compound & symmetry & system & functional & remark & result \\
\hline
La3Rh2CdGa2 & Amm2 & - & BEEF-vdW & - & D(E) averaged from about 0.2 eV below to about 0.2 eV above EF 0.799 states/eV per atom \\
Mo3Pt5 & Cmmm, orthorhombic & - & DFT-HSE06 & - & D(E) averaged from about 0.2 eV below to about 0.2 eV above EF 0.808 states/eV per atom; relative energy vs. the P4/mmm polymorph 137.9 meV/atom \\
Co2PtTi & P4/mmm, tetragonal & under biaxial strain of -2.25% in the (001) plane & PBEsol+SOC & - & D(E) averaged from about 0.2 eV below to about 0.2 eV above EF 0.869 states/eV per atom; highest spin moment of any atom 1.089 μB; largest absolute orbital contribution to an atom's magnetic moment 0.066 μB \\
IrPdSi2 & P4mm, tetragonal & - & DFT (LDA) & - & D(E) averaged from about 0.2 eV below to about 0.2 eV above EF 0.357 states/eV per atom; avg. Fermi velocity vF 5.375 10⁵ m/s \\
CMo3NRu & Imm2, orthorhombic & +0.5% strain applied along the [100] axis & DFT-r2SCAN & doubtful: the average over energy may be far from the value at the Fermi level itself, and can even change the other way & D(E) averaged from about 0.2 eV below to about 0.2 eV above EF 0.646 states/eV per atom \\
NbTe4W & Cm, monoclinic & - & rev-vdW-DF2 & - & D(E) averaged from about 0.2 eV below to about 0.2 eV above EF 0.412 states/eV per atom \\
Nb3Au & Pm-3n & +1.5% uniaxial strain along [001] & rMS-RPBEl & - & D(E) averaged from about 0.2 eV below to about 0.2 eV above EF 1.464 states/eV per atom \\
CdSe2Sn & P4/mmm, tetragonal & constrained to the CdHgSe2 lattice & DFT-HSE06 & - & D(E) averaged from about 0.2 eV below to about 0.2 eV above EF 0.144 states/eV per atom \\
AgF6GaRb & C2, monoclinic & - & DFT (LDA) & doubtful: the average over energy may be far from the value at the Fermi level itself, and can even change the other way & D(E) averaged from about 0.2 eV below to about 0.2 eV above EF 0.877 states/eV per atom \\
EuPd2Si2 & P4/nmm, tetragonal & - & r2SCAN+SOC & - & D(E) averaged from about 0.2 eV below to about 0.2 eV above EF 1.096 states/eV per atom; highest spin moment of any atom 6.358 μB; largest absolute orbital contribution to an atom's magnetic moment 0.456 μB \\
Sc2AuAl & P4/mmm & - & HISS+SOC & - & D(E) averaged from about 0.2 eV below to about 0.2 eV above EF 0.420 states/eV per atom; avg. Fermi velocity vF 5.637 10⁵ m/s \\
AuNi2Si & P4/mmm, tetragonal & - & DFT-HSE06 & - & D(E) averaged from about 0.2 eV below to about 0.2 eV above EF 0.342 states/eV per atom; avg. Fermi velocity vF 6.100 10⁵ m/s; G_VRH 53.54 GPa; Hill-averaged Young's modulus 147.4 GPa; elastic constant C11 288.4 GPa; elastic constant C12 109.5 GPa \\
NbW7 & P4/mmm, tetragonal & pressure: 16 GPa & HISS+SOC & - & D(E) averaged from about 0.2 eV below to about 0.2 eV above EF 0.233 states/eV per atom \\
CuHfRhSi2 & I-4m2, tetragonal & - & revTPSS & - & D(E) averaged from about 0.2 eV below to about 0.2 eV above EF 0.402 states/eV per atom \\
GaLaPdSi & R3m, rhombohedral & - & HISS & - & D(E) averaged from about 0.2 eV below to about 0.2 eV above EF 0.318 states/eV per atom; avg. Fermi velocity vF 7.356 10⁵ m/s \\
CoSc5 & C2/m, monoclinic & under biaxial strain of -0.5% in the (001) plane & vdW-DF & - & D(E) averaged from about 0.2 eV below to about 0.2 eV above EF 1.362 states/eV per atom \\